DFT results

Task: estimate the r2SCAN+U result for CaLaFeCrO₆ (Pc, monoclinic).
Answer: absolute value of the nuclear quadrupole coupling constant of chromium 31.0 MHz and highest nuclear quadrupole resonance frequency of chromium 15.5 MHz

Task: estimate the DFT (r2SCAN) result for ZnH₂C₄O₄ (C2/c, monoclinic).
Answer: modulus of rigidity 11.4 GPa, tensile modulus 27.7 GPa, Poisson ratio 0.21, density 2.49 g/cc, incompressibility K 7.1 GPa and Ranganathan–Ostoja-Starzewski anisotropy index 12

Task: estimate the PBEsol with the coupling to phonons result for Sc₄Ir₈GaAl₂Sn (P4/mmm, tetragonal).
Answer: Sommerfeld constant γ 16.43 mJ/(mol K²)

Task: estimate the mBEEF result for Hf₂V₃Pt (R3̄m, rhombohedral).
Answer: atomic volume 15.9 Å3/atom